Simulation summary

* NaAgY2S4 (Imma): DFT (r2SCAN) electron density-of-states effective mass 0.752 m0, smallest principal value of the conduction-band effective mass tensor 0.614 m0, heaviest principal electron mass 0.75 m0, energy separation to the next conduction band at the CBM 0.03 eV, hole DOS mass 1.501 m0, hole effective mass in the lightest direction 0.45 m0
* LiNiIn2 (Fm-3m): DFT (r2SCAN) bandwidth of hyperbolic dispersion 0.00 eV, CIELAB chroma 10, CIE 1976 lightness (L*) 83, CIELAB red–green component -8, CIE b* 6, smallest principal value of ħω_p 6.77 eV
* Li7B2 (P-3m1): anisotropic Eliashberg theory in PBEsol superconducting critical temperature T_c (anisotropic Migdal–Eliashberg) 26.4 K
* Ta5TiC6 (Pmmm): DFT (PBE) mean density of states in a window of roughly ±0.4 eV centred on E_F 0.312 states/eV per atom
* phoenicochroite (CrPb2O5), neutral vacant oxygen site (VO) (site 3 of 4), relative to the pure elements, supercell of 32 atoms: r2SCAN+rVV10 (remark: doubtful: it includes the strain energy of another functional's geometry) ΔE_f 3.18 eV
* Ga3N2Sb (I-4m2): DFT (PBEsol) cell volume per atom 16.2 Å³ per atom
* ZrRhBi (F-43m): r2SCAN+rVV10 D_calc 10.29 g/cm³, energy above the convex hull of competing phases -226 meV per atom, cohesive energy per atom 5.62 eV per atom
* Na3AuS2 (R-3c): DFT (PBE) magnetic moment per atom 0.00 μB/atom